Mg3IrO6 (R-3) by PBEsol+DMFT at 600 K, paramagnetic => instantaneous local moment by DMFT 2.386 μB, lasting local moment by DMFT 2.00 μB, paramagnet's gap by DMFT 0.6 eV